| Crystal | Space group | Case | observed | Method | Remark | Result |
|---|---|---|---|---|---|---|
| Rb4P2S6 | P21/c | - | - | r²SCAN+rVV10 | - | mean atomic volume 29.6 Å³ per atom |
| CsCa(NO$_{2}$)$_{3}$ | R3 | - | - | r2SCAN meta-GGA | - | average on-site force constant of Cs 33 N/m; average on-site force constant of Ca 114 N/m; average on-site force constant of N 630 N/m; average on-site force constant of O 350 N/m |
| Sc$_{2}$Zr$_{3}$Ru$_{2}$ | C2/m | - | - | r2SCAN meta-GGA | - | wavelength of the dip in R(λ) 520 nm; reflectivity at the dip wavelength 50 % |
| HfMnZn17 | R3m | - | - | r²SCAN+SOC | - | orbital magnetic moment of hafnium with spins along c -0.007 μB |
| calcium indate | Fd$\bar{3}$m | - | - | r2SCAN meta-GGA | - | lowest optical-branch frequency at the BZ center (negative for an imaginary mode) 94.35 cm-1; orientationally averaged electronic relative permittivity ε$_{r}$,∞ 3.715; polarization-averaged long-wavelength refractive index 1.927; birefringence Δn (n$_{e}$ − n$_{o}$) 0.000 |
| CsSbBrF$_{3}$ | P$\bar{1}$ | - | - | r2SCAN meta-GGA | - | energy above the convex hull 0.0 meV per atom; energy of cohesion 3.58 eV atom⁻¹; theoretical density 4.35 g cm⁻³; SOC-corrected formation energy -2.372 eV atom⁻¹ |
| Ti$_{9}$Zn$_{2}$Ga | P4/mmm | - | - | r2SCAN meta-GGA | - | largest local spin moment inside an integration sphere 0.61 μB; energy of the lowest competing magnetic order relative to the lowest altermagnetic order -7.8 meV per magnetic atom |
| GeSb2Te4 | R3m | V substituting for Ge, 1 in 4 | - | HSE06 hybrid DFT | - | calculated energy gap between occupied and unoccupied states 0.184 eV; net magnetic moment of the simulation cell (spin only) 3 μB; highest spin moment of any atom 2.757 μB |
| Bi1.5As0.5S3 | Pnma | random alloy | - | r²SCAN+rVV10 | - | formation energy per atom -0.37 eV atom⁻¹ |
| Ca$_{6}$Ag$_{5}$Si | Cmmm | - | - | r2SCAN meta-GGA | - | bulk resistivity times mean free path along the axis where the product is largest 19.2 ×10⁻¹⁶ Ω m² |
| ZrBi$_{2}$ | Pnnm | - | - | r²SCAN+rVV10 | - | DOS(E$_{F}$) (with SOC) 0.25 per eV per atom |
| La2PdPt3Ge4 | P-4m2 | - | - | r2SCAN meta-GGA | - | Re(ε) at 633 nm -2.9; imaginary part of the dielectric function at 633 nm 12 |
| Ba$_{4}$Ta$_{2}$O$_{9}$ | P6$_{3}$/m | - | - | r2SCAN meta-GGA | - | average linear thermal expansivity at T = 300 K 5.6 ppm/°C; mean CLTE, 300 K to 1000 K 6.4 ppm/°C; fully quasi-harmonic thermal expansion coefficient at 300 K 5.7 ppm/°C; average Gruneisen parameter at 300 K 0.69; thermal pressure slope α$_{V}$·K$_{T}$ at 300 K 1.3 MPa/K; zero-point volume expansion 0.44 % of volume |
| hexagonal MoTe$_{2}$(0001)/AlInAs$_{2}$(001) [zincblende (100)] | - | - | - | r²SCAN+rVV10 | - | W$_{sep}$ 0.336 J/m^2; minimum atom–atom distance between film and substrate 3.21 Å; dipole-induced potential shift at the interface -0.366 eV |
| K$_{2}$CdPb | Cmcm | - | - | r²SCAN+SOC | The undoped crystal's own electrons and holes change the coefficient by 10 μV/K or more up to 10¹⁸ per cm³ at 300 K, up to 10²⁰ at 600 K and up to 10²⁰ at 900 K, and the second set's often at heavier doping and lower temperature too. Those values, of which some even have their sign reversed, hang on the gap, and on giving electrons and holes the same relaxation time. r2SCAN usually makes a gap too narrow. HSE06 gives these bands a gap of 0.36 eV | 300 K conductivity-to-relaxation-time ratio (undoped) 0.042 ×10¹⁸ per Ω m s; 600 K conductivity-to-relaxation-time ratio (undoped) 1.2 ×10¹⁸ per Ω m s; 900 K conductivity-to-relaxation-time ratio (undoped) 4.4 ×10¹⁸ per Ω m s |
| CdAl4As3PSe | R3m | - | - | r2SCAN meta-GGA | - | bulk modulus B 73 GPa |
| tin diselenide | R$\bar{3}$m | - | SnSe2 (trigonal, P-3m1): electron mass 2.9 m_e (density-of-states) | r²SCAN+rVV10 | - | effective mass of electrons 0.34 m₀ |
| pyrochlore scandium disilicate | Fd$\bar{3}$m | - | - | HSE06 hybrid DFT | - | lowest optical-branch frequency at the BZ center (negative for an imaginary mode) -36.06 cm-1 |
| Na2PbNpBr8 | P2/m | - | - | r²SCAN+U | - | net magnetization 0.084 T |
| In$_{12}$GeBi$_{3}$ | P4/mmm | - | - | r2SCAN meta-GGA | - | number of electrons in occupied 4p states per Ge atom 2.4; centroid of the occupied Ge 4p PDOS (E$_{F}$ = 0) -2.70 eV; number of electrons in occupied 6s states per Bi atom 1.8; centroid of the occupied Bi 6s PDOS (E$_{F}$ = 0) -10.60 eV; number of electrons in occupied 6p states per Bi atom 3.0; centroid of the occupied Bi 6p PDOS (E$_{F}$ = 0) -2.73 eV |
| Li$_{3}$Cu$_{4}$CoO$_{8}$ | C2/m | - | - | HSE06 hybrid DFT | - | largest sphere-integrated Cu moment magnitude 0.98 μB; largest sphere-integrated O moment magnitude 0.14 μB |
| Sr2CuO2Cl | R-3m | - | - | r2SCAN meta-GGA | - | vibrational free energy at 50 K 42 meV per atom; vibrational free energy at 100 K 38 meV per atom; vibrational free energy at 200 K 21 meV per atom; vibrational free energy at 298 K -6 meV per atom; vibrational free energy at 600 K -130 meV per atom; vibrational free energy at 1000 K -352 meV per atom |
| TaFe$_{2}$Al$_{5}$ | I4/mmm | - | - | r2SCAN meta-GGA | - | unscreened Drude ħω_p 2.04 eV; ħω of the lowest plasmon 18.13 eV; α$_{s}$ (opaque sample) 45 %; daylight transmittance of a 10 nm film 21 %; mean interband ε″ (800–2500 nm) 36 |
| SrRhTeO$_{6}$ | P$\bar{3}$1c | - | - | r2SCAN meta-GGA | - | net magnetization 0.092 T |